Calculated properties

Calculations on hydrogen in an interstitial position in stannite SnCdCu₂Se₄ (I4̄2m, #121) with r2SCAN with HSE06 band edges yield a (1+/0) CTL above the VBM of 0.60 eV and a (1+/0) CTL below the CBM of 0.00 eV.

With hybrid DFT (HSE06), we obtain for a vacant phosphorus site in AlGa₇P₈ (F4̄3m, #216) (site multiplicity 16, Wyckoff letter e, coordinates 0.88 0.88 0.88) (remark: further charges may be stable) a (3+/1+) CTL above the VBM of 0.26 eV, a (3+/1+) CTL below the CBM of 2.01 eV, a (1+/0) CTL above the VBM of 1.32 eV, a (1+/0) CTL below the CBM of 0.95 eV, a (0/1−) CTL above the VBM of 1.34 eV and a (0/1−) CTL below the CBM of 0.93 eV.

Calculations on a vacant zinc site in ZnCdMg₂S₄ (I4̄2m, #121) with r2SCAN with HSE06 band edges (remark: further charges may be stable) yield a (3+/2+) CTL above the VBM of 0.02 eV, a (3+/2+) CTL below the CBM of 3.44 eV, a (2+/0) CTL above the VBM of 0.82 eV, a (2+/0) CTL below the CBM of 2.64 eV, a (1−/2−) CTL above the VBM of 1.95 eV and a (1−/2−) CTL below the CBM of 1.51 eV.

With hybrid DFT (HSE06), we obtain for a vacant silver site in Sn₂Ag₃Si₃P₆ (I4̄3m, #217) a (0/1−) CTL above the VBM of 0.02 eV and a (0/1−) CTL below the CBM of 0.49 eV.

Calculations on nitrogen-site oxygen in Al₃ScN₄ (Cm, #8) (site 2a: 0.56 0 0.25) with r2SCAN with HSE06 band edges (remark: further charges may be stable) yield a (1+/0) CTL above the VBM of 3.92 eV and a (1+/0) CTL below the CBM of 1.11 eV.

With hybrid DFT (HSE06), we obtain for interstitial F in rutile MgF2 (P42/mnm) a (1+/0) CTL above the VBM of 0.64 eV, a (1+/0) CTL below the CBM of 8.83 eV, a (0/1−) CTL above the VBM of 3.10 eV and a (0/1−) CTL below the CBM of 6.37 eV.

With hybrid DFT (HSE06), we obtain for a native oxygen interstitial in MgBi₂O₄ (C2/m, #12) (remark: further charges may be stable) a (1−/2−) CTL above the VBM of 1.52 eV and a (1−/2−) CTL below the CBM of 1.71 eV.

Calculations on Mg on Zr's site next to Mg on Zr's site in monoclinic ZrO2 (P21/c) with hybrid DFT (HSE06) (remark: the host may rearrange around Mg_Zr–Mg_Zr(0); the host may rearrange around Mg_Zr–Mg_Zr(-1)) yield a (0/1−) CTL above the VBM of 1.63 eV and a (0/1−) CTL below the CBM of 3.58 eV.

With DFT (r2SCAN), we obtain for a scandium–oxygen defect pair (Sc_Al–O_N) in wurtzite AlN (P6₃mc, #186) a (1+/0) CTL above the VBM of 4.20 eV and a (0/1−) CTL above the VBM of 4.71 eV.

Calculations on a hydrogen–boron defect pair (Hᵢ–B_Be) in wurtzite BeO (P6₃mc, #186) with hybrid DFT (HSE06) yield a (2+/0) CTL above the VBM of 4.51 eV, a (2+/0) CTL below the CBM of 5.07 eV, a (0/2−) CTL above the VBM of 7.59 eV and a (0/2−) CTL below the CBM of 1.98 eV.

Calculations on Li on Mg's site in LiMg2RuH7 (P63/mmc) with r2SCAN with HSE06 band edges yield a (3+/1+) CTL above the VBM of 1.78 eV, a (3+/1+) CTL below the CBM of 2.76 eV, a (1+/1−) CTL above the VBM of 2.46 eV and a (1+/1−) CTL below the CBM of 2.09 eV.

Calculations on a native oxygen interstitial in In₂O₃ (Pbcn, #60) with hybrid DFT (HSE06) yield a (2+/0) CTL above the VBM of 0.83 eV and a (2+/0) CTL below the CBM of 1.64 eV.